Al2SiS in I-42d by DFT-LDA → volume 21.0 Å³/atom
Na3NiO2 in P42/mnm by DFT (PBEsol) → volume 15.3 Å³/atom